Calculated properties

SrMg2Ga (Cmcm) by DFT (r2SCAN) → energy above hull (E_hull) 6 meV atom⁻¹, cohesion energy 2.30 eV/atom, Fermi-level density of states 0.48 per eV per atom, bare Sommerfeld coefficient 4.52 mJ/(mol K²), density ρ 3.23 g/cm^3
BaMg2Ag2 (I4/mmm) by DFT (r2SCAN) → energy above hull (E_hull) 78 meV atom⁻¹, cohesion energy 2.38 eV/atom, Fermi-level density of states 0.44 per eV per atom, bare Sommerfeld coefficient 5.20 mJ/(mol K²), density ρ 4.86 g/cm^3